{"compound": "RbHgO3C3N3", "space_group": "Pnma, No. 62", "method": "DFT (r2SCAN)", "effective mass of electrons [m_e]": 3.80}